First-principles data

r2SCAN meta-GGA predicts that Zr4Mo2Ga3C3 (C2/c) has a unit cell volume of 734.4 Å³, a number of formula units Z of 4 and a volume per atom of 15.30 Å³.
r2SCAN meta-GGA gives Rb24La7VSb16O48 (P-3m1) a unit cell volume of 2022 Å³ and a number of atoms in the cell of 96.